Simulation summary

formula	symmetry	theory	electron-phonon coupling strength λ	electronic mean free path at T = 300 K [nm]
WGeSi	No. 65	r²SCAN	0.102	34.39
CaMgAgGa	No. 216	r²SCAN	0.673	5.618